With DFT (r2SCAN), we obtain for AuBe5-type UNi5 a cell volume per atom of 12.6 Å^3/atom.